DFT results

DFT-PBEsol gives KCrSe2 (R3m, No. 160) a volume of the unit cell (hexagonal axes) of 273.2 Å³, a number of formula units Z of 3 and a volume per atom of 22.77 Å³.
r2SCAN+D3(BJ) predicts that VSn4Te10 (P-3m1) (remark: doubtful: it relaxed to a cell whose proportions differ from the given one's by over 8%) has a volume of the unit cell (Z = 1) of 466.7 Å³ and a volume per atom of 31.12 Å³.
DFT-r2SCAN predicts that V3Zn (Cmmm) has a volume of the unit cell of 106.6 Å³, a number of formula units Z of 2 and a volume per atom of 13.32 Å³.
HSE06+D3 predicts that Mg3PN (R-3, No. 148) has a volume of the unit cell (hexagonal axes) of 454.5 Å³ and a number of formula units Z of 6.
r2SCAN+U gives Mg3InV16O36 (I4, No. 79) a volume of the unit cell (112 atoms) of 1297 Å³.
DFT-HSE06 gives Zn2CuAs (Fm-3m, No. 225) a volume of the unit cell (16 atoms) of 254.4 Å³.
EAM (force field) gives PtCu5 (P-3m1, No. 164) a volume of the unit cell (6 atoms) of 73.07 Å³.
r2SCAN+rVV10 predicts that C5H2NCl5 (P1, No. 1) has a volume of the unit cell (Z = 1) of 228.8 Å³ and a volume per atom of 17.60 Å³.
DFT-r2SCAN predicts that Mo12Co17 (R3m, No. 160) has a volume of the unit cell (hexagonal axes, 87 atoms) of 1174 Å³.
DFT-r2SCAN gives Sr2Pt2Sn (Immm, No. 71) a volume of the unit cell of 251.1 Å³ and a number of formula units Z of 2.
DFT-PBE gives NaB2F7 (C2/c, No. 15) a volume of the unit cell of 625.6 Å³, a number of formula units Z of 4 and a volume per atom of 15.64 Å³.
DFT-PBEsol gives MgSe (R3m, No. 160) a volume of the unit cell (hexagonal axes) of 470.6 Å³, a number of formula units Z of 9 and a volume per atom of 26.15 Å³.